Calculated properties

* AgLa2Y (P4/mmm, #123): DFT (LDA) density of states within about 0.2 eV of the Fermi level 1.070 states/eV per atom
* Zr2IrCo3Si4 (P-4m2, #115): r2SCAN+rVV10 density of states within about 0.2 eV of the Fermi level 0.473 states/eV per atom
* BaAu2 (P6/mmm, #191): DFT (LDA) density of states within about 0.2 eV of the Fermi level 0.313 states/eV per atom, mean Fermi velocity 6.987 10⁵ m/s
* HfCoAl (P-62m, #189), (10-10) slab, 11.8 Å film: hybrid DFT (HSE06) density of states within about 0.2 eV of the Fermi level 0.567 states/eV per atom
* V4Pd (Fmmm, #69), (010) slab, 8.5 Å film: DFT (r2SCAN) density of states within about 0.2 eV of the Fermi level 1.117 states/eV per atom
* MgCd2SnO4 (R3m): DFT (LDA) density of states within about 0.2 eV of the Fermi level 0.114 states/eV per atom
* SnPtGe (F-43m, #216): r2SCAN+rVV10 density of states within about 0.2 eV of the Fermi level 0.353 states/eV per atom, mean Fermi velocity 8.255 10⁵ m/s
* Ta5W4Pt (P4/mmm, #123), (110) slab, 6.9 Å film: DFT (r2SCAN) density of states within about 0.2 eV of the Fermi level 0.865 states/eV per atom
* LaSnO (P4/nmm, #129): WC density of states within about 0.2 eV of the Fermi level 0.234 states/eV per atom
* ordered Ti0.5Zr0.5NbSi (I4mm, #107): hybrid DFT (HSE06) density of states within about 0.2 eV of the Fermi level 0.421 states/eV per atom
* corundum-type V2O3 (R-3c, #167): DFT-PBEsol density of states within about 0.2 eV of the Fermi level 0.305 states/eV per atom, spin polarisation near the Fermi level 22.86 %, largest spin moment on one atom 0.863 μB; vs observed: ordered moment 1.2 μB (for V)
* BaRh3Cd2 (P6/mmm): DFT (r2SCAN) density of states within about 0.2 eV of the Fermi level 1.067 states/eV per atom